## TiCu$_2$ (space group No. 63), compare: mixture
DFT (LDA) results
volume in the local-density approximation: 12.39 Å³/atom
E$_f$ (LDA): -0.128 eV atom⁻¹
maximum local magnetic moment (LDA): 0.00 Bohr magnetons